Formula; Space group; Case; experiment; Method; Remark; Result
D0a TiCu3; -; T = 600 K; -; DFT (r2SCAN); "metallic, and in good metals electrons carry most of the heat; by r2SCAN, their part is 26 W/(m K) at 300 K; the lattice part leaves out scattering by electrons, so may be too high"; "phonon thermal conductivity (κ_ph) 3.0 W m⁻¹ K⁻¹; isotopically pure lattice thermal conductivity 3.0 W m⁻¹ K⁻¹; lattice thermal conductivity κ_L for 100 nm grains 2.6 W m⁻¹ K⁻¹; thermal diffusivity of the lattice 0.92 mm²/s; isochoric volumetric heat capacity 3.23 MJ/(m³ K); anharmonic phonon line width in % of frequency (heat-capacity-weighted average) 3.4"
BaRh2(P2O7)2; #2; -; -; DFT (r2SCAN); without LO-TO splitting; top zone-centre optical mode 1216 cm^-1
Zr5TaRu6; #71; -; -; DFT (r2SCAN); -; "first-neighbor distance r(Ta–Ru) 2.76 Å; first-neighbor distance r(Zr–Ru) 2.77 Å"
Hf2SnS4TeSe; #8; sheared by +1.12% between the [100] and [010] axes; -; rVV10; without LO-TO splitting; top zone-centre optical mode 304 cm^-1
Co2PtNi9; #123; -; -; DFT (LDA); -; "mean density of states in a window of roughly ±0.4 eV centred on E_F 1.427 states/eV per atom; spin polarization around the Fermi energy -59.68 %; largest on-site spin moment 1.715 μ_B"
SiC; #156; P replacing Si, 1b position, fractional coordinates 1/3, 2/3, 0.6; SiC (4H, P63mc): defect level below the conduction band 93 meV (for P, donor), defect level below the conduction band 120 meV, or 0.12 eV (for P, donor, cubic Si site); hybrid DFT (HSE06); -; "(0/+1) defect level above the top of the valence band 2.58 eV; donor ionization energy (0/+1) 0.05 eV"
InGa2AsSb2; #156; -; -; HISS; -; cell volume per atom 28.3 A^3/atom
Zn3BeTe4; I-42m; electrons; -; r²SCAN with spin–orbit coupling; -; "peak τ-scaled power factor σS²/τ at 300 K 20 ×10¹⁰ W/(m K² s); peak τ-scaled power factor σS²/τ at 600 K 69 ×10¹⁰ W/(m K² s); peak τ-scaled power factor σS²/τ at 900 K 120 ×10¹⁰ W/(m K² s)"